{"compound": "Ni2RhIr2", "space_group": "Cm", "method": "r2SCAN+rVV10", "magnetic moment [μB per formula unit]": 0.00}
{"compound": "Mg4Ag11Be", "space_group": "Amm2", "method": "r²SCAN", "net magnetic moment [μB per formula unit]": 0.00}
{"compound": "LiAgCuMnO4", "space_group": "Pm", "method": "r2SCAN+U", "remark": "the magnetic order is undecided", "total magnetic moment [μB/formula unit]": 2.0}
{"compound": "Sr3NiAs2O9", "space_group": "P-3m1", "method": "HSE03", "remark": "another spin order may be lower", "magnetic moment [μB/formula unit]": 2.00}
{"compound": "NpAsS", "space_group": "P4/nmm", "method": "r²SCAN", "remark": "another spin order may be lower", "magnetic moment per formula unit [μB]": 3.81}
{"compound": "Hf6Hg4C5", "space_group": "C2/m", "method": "r²SCAN", "net magnetic moment [μB per formula unit]": 0.00}
{"compound": "NiFe", "space_group": "Pm-3m", "method": "r2SCAN+rVV10", "magnetic moment [μB/formula unit]": 3.74}
{"compound": "Nb2MoO8", "space_group": "P21/c", "method": "r2SCAN+rVV10", "total magnetic moment [μB/formula unit]": 0.00}
{"compound": "Ba2SrCrO5", "space_group": "I4/mcm", "method": "PBE+U", "magnetic moment [μB/formula unit]": 0.00}
{"compound": "NaInGeO4", "space_group": "Pnma", "method": "r2SCAN+rVV10", "total spin moment [μB/formula unit]": 0.00}
{"compound": "VCo2Sn", "space_group": "Fm-3m", "method": "RPBE", "magnetic moment [μB per formula unit]": 3.0}
{"compound": "Ca2ScAsS2", "space_group": "I4/mmm", "method": "HSE", "net magnetic moment [μB/formula unit]": 0.00}
{"compound": "CaSb2S2F4", "space_group": "I4/mmm", "method": "r²SCAN", "total magnetic moment [μB/formula unit]": 0.00}
{"compound": "LaThN2", "space_group": "P4/mmm", "method": "r²SCAN", "net magnetic moment [μB/formula unit]": 0.00}
{"compound": "CaCrCl4", "space_group": "P-1", "method": "r2SCAN+rVV10", "total magnetic moment per formula unit [μB]": 0.00}
{"compound": "NaYbP2S6", "space_group": "P-1", "method": "HSE06+D3", "magnetic moment per formula unit [μB]": 1.0}